Computed values

Ni2Mg4GeO8 (space group I4/mmm) was studied in r²SCAN+U, where its volume of the conventional unit cell equals 292.8 Å³, its number of atoms in the cell equals 30 and its volume per atom equals 9.760 Å³.